Computed values

1. Y3Pa3Ge2Si9 in #44: r2SCAN unit cell volume 665.0 Å³, number of atoms in the cell 34
2. TiCoSi in P-62m: PBEsol unit cell volume 113.6 Å³, number of atoms in the cell 9
3. Sn2HfTiO6 in #123: RPBE unit cell volume 135.6 Å³, number of atoms in the cell 10
4. Ir4Sn7Pb in #215: PBEsol unit cell volume 259.7 Å³, number of formula units Z 1